Calculated properties

We ran r2SCAN on Ba3SrAl2Os2O12 (space group Pn-3m) and found that its μ₀M (noncollinearity allowed) is 0.00 T and its m_net per magnetic atom (spins free to rotate) is 0.00 Bohr magnetons.
When Mn3C2N (space group P-6m2) is calculated with r2SCAN, the μ₀M (noncollinearity allowed) is 0.00 T and the EFM − E_min (minimum over collinear and non-collinear orders) is 122 meV per magnetic atom.
We ran r2SCAN+rVV10 on FeIn2O4(OH) (space group P3m1) and found that its μ₀M (noncollinearity allowed) is 0.00 T and its m_net per magnetic atom (spins free to rotate) is 0.00 Bohr magnetons.